{"compound": "Al2Te6Zn3", "space_group": "R3, No. 146", "method": "r2SCAN and r2SCAN+rVV10", "largest linear electro-optic coefficient [pm/V]": 3.88, "(n³r)_max [pm/V]": 80.2, "highest n³r normalized by the relative permittivity in the field direction [pm/V]": 7.78}
{"compound": "C2H6KN4O4P", "space_group": "Fdd2, No. 43", "method": "r2SCAN and r2SCAN+rVV10", "largest linear electro-optic coefficient [pm/V]": 1.55, "(n³r)_max [pm/V]": 6.38, "highest n³r normalized by the relative permittivity in the field direction [pm/V]": 1.25}
{"compound": "AgGa5S8", "space_group": "P-42m, No. 111", "method": "r²SCAN", "largest linear electro-optic coefficient [pm/V]": 2.60, "(n³r)_max [pm/V]": 34.8, "highest n³r normalized by the relative permittivity in the field direction [pm/V]": 3.90}
{"compound": "Ba8In8O19", "space_group": "Cm", "method": "r²SCAN", "largest linear electro-optic coefficient [pm/V]": 3.63, "(n³r)_max [pm/V]": 33.2, "highest n³r normalized by the relative permittivity in the field direction [pm/V]": 1.69}
{"compound": "Bi3InS6", "space_group": "R3m, No. 160", "method": "r2SCAN and r2SCAN+rVV10", "largest linear electro-optic coefficient [pm/V]": 1.70, "(n³r)_max [pm/V]": 45.4, "highest n³r normalized by the relative permittivity in the field direction [pm/V]": 3.54}